Computed values

r²SCAN+U+rVV10 gives Fe₂SrCsBr₈ (P-1) a unit cell volume (24 atoms) of 876.7 Å³ and a volume per atom of 36.53 Å³.

WC gives ordered ZnMnSe₀.₅Te₁.₅ (P3m1) a cell volume V (8 atoms) of 177.9 Å³.